Calculated properties

Within r2SCAN+U shifted to the HSE06 gap, FeNi3Li3O8 in P-1 is found to have a refractive index at 589 nm for light polarized nearly perpendicular to the ab plane of 2.37, an index of refraction at 589 nm along a principal axis tilted 39° from a of 2.84 and a refractive index for 589 nm light polarised at an angle of 11° to the b-axis of 2.90.

Within r2SCAN+rVV10 shifted to the HSE06 gap, Rb2SiTeSeS in C2/m is found to have a n (E ∥ b, λ = 589 nm) of 1.96, a n(589 nm, E ⊥ ab) of 2.11 and an a-axis refractive index at 589 nm of 2.22.

Within r2SCAN+rVV10, InTlLi2Cl6 in R-3 is found to have a principal component of the electric field gradient at the lithium site of 0.006 ×10²¹ V/m², an electric field gradient asymmetry η at the lithium nucleus of 0.00, a Li NQCC (absolute value) of 0.0059 MHz, a highest zero-field quadrupole resonance frequency of the Li nuclei of 0.0029 MHz, a principal component of the electric field gradient at the thallium site of -9.37 ×10²¹ V/m² and an electric field gradient asymmetry η at the thallium nucleus of 0.00.

a monoclinic ZrTe3 (001)/post-perovskite CaPtO3 (010) junction was studied in r2SCAN+rVV10 (remark: this method failed a lab check: work of separation), where its work of interfacial separation equals 0.882 J/m^2.

Within DD-RSH-CAM with spin-orbit coupling, GaGeSe in R-3m is found to have a computed DD-RSH-CAM Eg(min. direct) − Eg(fundamental) of 0.00 eV.

Within r2SCAN, against HSE06's band edges, H_i in GaHg2AgS4 in I-42m is found to have an E_f(H_i⁺, EF = E_VBM) of 0.03 eV.

Within r2SCAN+U, KNpO5C in P63/mmc is found to have a mean Bader effective charge QB of K of 0.89 e, a mean Bader effective charge QB of Np of 2.63 e, a mean Bader effective charge QB of C of 2.36 e and a mean Bader effective charge QB of O of -1.18 e.

Within DFT (r2SCAN), Cu2GeS3 in Imm2 is found to have a longest Ge–neighbour distance in the first coordination sphere of 2.357 Å.

V2FeAg2KO8 in P-3 was studied in r2SCAN+U, where its principal component of the electric field gradient at the iron site equals -0.69 ×10²¹ V/m², its electric field gradient asymmetry η at the iron nucleus equals 0.05, its principal component of the electric field gradient at the vanadium site equals -1.43 ×10²¹ V/m², its electric field gradient asymmetry η at the vanadium nucleus equals 0.01, its V NQCC (absolute value) equals 1.80 MHz and its highest zero-field quadrupole resonance frequency of the V nuclei equals 0.386 MHz.

kotulskite (PdTe) in P63/mmc was studied in DFT (r2SCAN), where its elastic stiffness c13 equals 78.22 GPa, its elastic stiffness c33 equals 150.1 GPa, its elastic stiffness c44 equals 15.67 GPa, its ν_VRH equals 0.414, its longitudinal wave velocity of the polycrystalline aggregate equals 3.830 km s⁻¹ and its transverse elastic wave velocity in the polycrystal equals 1.467 km s⁻¹.

Within r2SCAN+U+rVV10, WRb2Br6 in C2/m is found to have a hole eff. mass (b direction) of 2.1 m_0, a mh at 2° to [001] of 3.0 m_0 and an effective mass of holes at 2° to the bc-plane normal of 11 m_0.

Within RPA@r2SCAN, Co2C in P-31m is found to have a ΔHf of 0.28 eV atom⁻¹. Experimentally, Co2C (orthorhombic, Pnnm) has a formation enthalpy of 4 kcal/mol (298 K).

Within DFT (r2SCAN), ScNdO3 in Pnma (at 600 K) is found to have a lattice contribution to the thermal conductivity of 2.7 W/m-K, an isotopically pure lattice thermal conductivity of 2.7 W/m-K, a phonon thermal conductivity for a grain size of 100 nm of 2.1 W/m-K, a lattice thermal diffusivity αL of 0.89 mm²/s, a CV of 3.01 MJ/(m³ K) and a specific-heat-weighted anharmonic phonon linewidth in percent of frequency of 5.5.

Within r2SCAN+rVV10 and r2SCAN, Au2BaSiSeS3 in P1 (remark: signs depend on the cell's orientation) is found to have an e11 of -0.07 C m⁻², an e12 of -0.18 C m⁻², an e13 of 0.10 C m⁻², an e14 of -0.07 C m⁻², an e15 of 0.01 C m⁻² and an e16 of 0.04 C m⁻².

AlNi4Fe3 in I4/mmm was studied in DFT (r2SCAN), where its d(log moment)/d(log volume) equals 0.58 and its bulk modulus of elasticity equals 183 GPa.

Within r2SCAN+rVV10, Dy2PmK3S6 in C2/m is found to have a hole eff. mass (a direction) of 0.65 m_0, a hole eff. mass (b direction) of 0.65 m_0 and a mh* (⊥ ab plane) of 3.6 m_0.

Within r2SCAN+rVV10 with HSE06 band edges, Mg vacancy in MgCdSe2 in P3m1 is found to have a ZPL energy for electron capture by the -1 charge state of 1.03 eV, a structural relaxation energy after a defect of charge -1 captures an electron of 0.50 eV, an average phonon energy for electron capture in charge state -1 of 25 meV, a HR factor S, lower limit (e⁻ capture, charge state -1) of 20.3, a classical NMP barrier (e⁻ capture, initial charge state -1) of 0.14 eV and a free-to-bound emission peak (radiative electron capture, initial q = -1) of 0.53 eV.

Within r2SCAN+U, V3Tl2LiF12 in R-3m is found to have a number of electrons in occupied 2p states per F atom of 5.6 and a barycentre of the filled part of the F 2p band referenced to the valence band edge Ev of -5.15 eV.

Within DFT (r2SCAN), Cu2RuTi3 in P4/mmm is found to have a Cu local moment of 0.06 μB.

Within AM05, MnP-type IrSi is found to have a magnetic moment of 0.00 μB/atom.

Within r2SCAN shifted to the HSE06 gap, Sn(SeO3)2 in Pa-3 is found to have a direct absorption onset at α = 10 μm⁻¹ of 6.09 eV, a linear absorption coefficient (direct transitions, 589 nm) of 0.00 per μm and a maximum theoretical PV efficiency for a 0.5-micrometer-thick absorber (direct absorption only) of 0.0 %.

Cu2BeSnS4 in I-42m was studied in DFT (r2SCAN), where its shear modulus G equals 37.3 GPa, its tensile modulus equals 97.3 GPa, its lateral contraction ratio ν equals 0.30, its density equals 4.34 g cm⁻³, its bulk modulus of elasticity equals 82.5 GPa and its universal elastic anisotropy index equals 0.75.

Within DFT (r2SCAN), Pt8Rh in I4/mmm is found to have a ⟨ε2^inter⟩ (800–2500 nm) of 53.

GaAlB2N4 in R3m (at 6 GPa) was studied in DFT (r2SCAN), where its wavenumber of the lowest-lying optical phonon at the Brillouin zone centre (negative if imaginary) equals 130.4 1/cm, its mean phonon thermal conductivity κph at a temperature of 300 K equals 33.05 W/m-K, its κL (⊥ c, 300 K) equals 38.90 W/m-K and its Tr(κL)/3 at room temperature with zero isotopic mass variance equals 34.28 W/m-K.

K2ZnSn2Se6 in P4/ncc was studied in hybrid DFT (HSE06), where its ΔHf equals -0.83 eV atom⁻¹.

EuCoRuSi2 in I-4m2 was studied in DFT (r2SCAN), where its DOS within ~0.4 eV of EF equals 1.152 states/eV per atom, its degree of spin polarisation around EF equals 63.37 %, its G_Hill equals 82.42 GPa, its aggregate Young's modulus Y (VRH) equals 198.8 GPa, its largest atomic spin magnetic moment equals 6.731 μB and its ΔE_mix vs. I4/mmm EuRu2Si2 and I4/mmm EuCo2Si2 equals 3.197 meV/atom.

Within r2SCAN + spin-orbit coupling, holes in Sm2SCl4 in C2/c is found to have a peak τ-scaled power factor σS²/τ at room temperature of 11 ×10¹⁰ W/(m K² s), a peak τ-scaled power factor σS²/τ at 600 K of 15 ×10¹⁰ W/(m K² s) and a peak τ-scaled power factor σS²/τ at 900 K of 18 ×10¹⁰ W/(m K² s).

Within PET-OMat-S (machine-learned potential), Ag4Rh in I4/m (+1.2% uniaxial strain along [001]) (remark: without LO-TO splitting) is found to have a highest Γ-point phonon frequency of 164 1/cm.

Within r2SCAN+rVV10 with HSE06 band edges, Se_S in PdGeSeS2 in C2/m (site 4i at 0.13 0 0.96, in the growth that favours it most) is found to have a formation energy with the Fermi level at midgap of -0.07 eV.

CaSeO4 in I41/amd was studied in G0W0+BSE, where its binding energy of the first direct exciton equals 1.789 eV and its refractive index n at 589 nm with electron-hole interaction equals 1.693.

AlIrHf in Cmcm was studied in DFT (r2SCAN), where its wavelength of the dip in R(λ) equals 420 nm and its R_min at the reflectivity dip equals 39 %.

Zr2FeGe2 in P4/mbm was studied in DFT (r2SCAN), where its volume per atom equals 17.4 Å^3/atom.